Computed values

Within DFT (LDA), CsCl-type RhIn (Pm-3m, cubic) ((001) in-plane biaxial strain of -1.5%) is found to have a density of states within about 0.2 eV of the Fermi level of 0.418 states/eV per atom and a mean Fermi velocity of 4.998 10⁵ m/s.
FeCoGaSi (F-43m) was studied in DFT (LDA), where its density of states within about 0.2 eV of the Fermi level equals 0.599 states/eV per atom and its mean Fermi velocity equals 2.293 10⁵ m/s.
cubic Mo2RuCu (Fm-3m, cubic) was studied in hybrid DFT (HSE06), where its density of states within about 0.2 eV of the Fermi level equals 0.837 states/eV per atom and its mean Fermi velocity equals 4.148 10⁵ m/s.
tetragonal Pd5Ge2Si3 (P4/mmm, tetragonal) was studied in WC, where its density of states within about 0.2 eV of the Fermi level equals 0.430 states/eV per atom.